DFT results

Experimentally, KNbO3 (Pm-3m) has a density of 4.634 g/cm³ (cubic perovskite, calculated from crystal structure). Calculations on KNbO3 [Pm-3m] with GGA-PBE yield a density of 4.58 g/cm³, an energy above competing phases of 14 meV/atom and a cohesive energy of 5.96 eV/atom. With GGA-PBE, we obtain for Be7 Cr6 [R-3m] a largest atomic moment of 0.78 μB, a magnetisation of 0.00 T, a size of the spin polarisation at Fermi level of 0.0 % and a lead of parallel spins over the best other order of -2 meV per magnetic atom.